DFT results

CaY<sub>7</sub>Ag<sub>2</sub>GeSi<sub>6</sub>As<sub>3</sub> (space group Cm, #8), neutral Y vacancy, Y-rich limit
functional: r²SCAN
defect formation enthalpy ΔH<sub>f</sub>: 4.71 eV

Rb2Pb3Br8 (space group C2/m)
functional: r2SCAN+rVV10
bromine 4p band centre (filled states only, valence band top at zero): -1.38 eV

AuCrSe2 (space group R-3m)
functional: r²SCAN
calculated volume deformation potential of the minimum direct band gap: 4.83 eV
slope of ln(magnetic moment) vs. ln(volume): 0.57
bulk modulus: 60.4 GPa

FrVI<sub>3</sub> (space group P6<sub>3</sub>/mmc, #194)
functional: r2SCAN+U+rVV10
principal EFG component V<sub>zz</sub> at the I site: -19.6 ×10²¹ V/m²
I quadrupolar asymmetry parameter η<sub>Q</sub>: 0.61
I quadrupolar coupling constant C<sub>Q</sub> (absolute value): 326 MHz
max. NQR freq. (I): 91.9 MHz

Na<sub>2</sub>ZrTeO<sub>6</sub> (space group R-3, #148)
functional: GGA-PBEsol
photon energy at which the absorption coefficient reaches 10 μm⁻¹: 4.078 eV
R at 589 nm: 13.11 %
index of refraction n for 589 nm light: 2.135
extinction coefficient k at 589 nm: 0.000
index of refraction n for 193 nm light: 1.579
extinction coefficient k at 193 nm: 1.095

WAs2 (space group C2/m)
functional: rVV10
electronic density of states near the Fermi level (within about 0.4 eV): 0.412 states/eV per atom

cubic In<sub>2</sub>O<sub>3</sub>(110)/monoclinic Ba<sub>3</sub>As<sub>14</sub>(010) heterojunction
functional: r2SCAN+rVV10 with HSE06 band edges
valence band step from the substrate to the film: -2.66 eV
conduction band step from the substrate to the film: -1.81 eV

CrNi3Pt (space group C2/m)
functional: r²SCAN
Drude plasma frequency: 3.13 eV
Fermi velocity v<sub>F</sub> (rms): 2.21 ×10⁵ m/s
ρλ: 13.4 ×10⁻¹⁶ Ω m²
lowest Drude plasma frequency: 2.56 eV
largest principal plasma frequency: 3.48 eV
resistivity scaling figure of merit ρλ for the best axis: 11.2 ×10⁻¹⁶ Ω m²

C<sub>20</sub>H<sub>30</sub>F<sub>6</sub>FeP (space group C2/m, #12)
functional: r2SCAN+rVV10
⟨V<sub>Bader</sub>⟩(Fe): 10.4 Å3
⟨V<sub>Bader</sub>⟩(C): 9.5 Å3
⟨V<sub>Bader</sub>⟩(P): 2.2 Å3
⟨V<sub>Bader</sub>⟩(H): 6.5 Å3
⟨V<sub>Bader</sub>⟩(F): 14.7 Å3

Co<sub>2</sub>In<sub>2</sub>Ga (space group Immm, #71)
functional: r²SCAN
magnetic moment: 0.45 Bohr magnetons per atom

CrFe<sub>3</sub> (space group Fm-3m, #225)
functional: r²SCAN
σ<sub>abs</sub>/V for a small spherical nanoparticle in water at λ = 400–700 nm: 9.7 μm²/μm³
σ<sub>abs</sub>/V for a small spherical nanoparticle in water at λ = 700–1350 nm: 4.2 μm²/μm³

CaCO<sub>3</sub> (space group C2/m, #12)
functional: HSE06+BSE
lowest direct exciton binding energy: 2.161 eV
RI at 589 nm (incl. excitons): 1.747
observed: CaCO3 (calcite): refractive index 1.658 (at 589 nm, one index of a birefringent crystal)

CaFeV(P<sub>2</sub>O<sub>7</sub>)<sub>2</sub> (space group P1, #1)
functional: r2SCAN+U
bulk modulus: 59 GPa

RbErZnTe<sub>3</sub> (space group Cmcm, #63), absolute temperature 300 K
functional: r2SCAN+rVV10
lattice contribution to the thermal conductivity: 1.2 W/(m·K)
isotopically pure lattice thermal conductivity: 1.2 W/(m·K)
lattice contribution to the thermal conductivity with 100 nm grains: 0.97 W/(m·K)
lattice contribution to the thermal diffusivity: 0.99 mm²/s
heat capacity at constant volume (C<sub>v</sub>): 1.22 MJ/(m³ K)
heat-capacity-weighted anharmonic linewidth (% of frequency): 2.2

UO<sub>3</sub> (space group Pm-3m, #221)
functional: r²SCAN
bulk modulus: 162 GPa

Ba5Cd2Sb4O2 (space group C2/m), (001) surface, ending in Ba over O, from the bulk band edges
functional: r2SCAN+rVV10
surface ionization energy: 2.06 eV